Calculations on Y3In3TiS8 (R-3m) with r2SCAN+rVV10 yield a reflection dip wavelength λ_dip of 590 nm and a reflectance at the local minimum of the reflection spectrum of 23 %.